First-principles data

- C₁₂H₈CoN₂O₆ in C2/c: r2SCAN+rVV10 volume 9.7 Å³ per atom
- Y₂Cu₃Zn₈Al₆ intermetallic in R3̄m: r2SCAN volume 15.5 Å³ per atom
- C₁₁H₁₄N₂O₅ in P1̄: r2SCAN+rVV10 volume 8.7 Å³ per atom
- RuPtAl₂ intermetallic in P4/mmm: LDA volume 13.3 Å³ per atom
- calcium rhodium boride (CaRh₆B₄) in P6/mmm: r2SCAN volume 13.8 Å³ per atom
- lead tin selenide (PbSn₅Se₆) in C2/m: r2SCAN volume 27.6 Å³ per atom
- boron subarsenide (B₆As): r2SCAN+rVV10 volume 9.2 Å³ per atom
- CaPt3AuB in P6/mmm: r2SCAN volume 16.6 Å³ per atom
- CsCl-type rhodium aluminide, +1% equibiaxial strain in (111): HSE06 volume 13.2 Å³ per atom
- calcium zirconium phosphide (CaZrP₂) in P3̄m1: r2SCAN volume 21.9 Å³ per atom
- strontium calcium rhodium oxide (Sr₂CaRhO₆) in P2₁/c: r2SCAN volume 13.7 Å³ per atom
- VAu₄ intermetallic in C2/m: HSE06 volume 17.2 Å³ per atom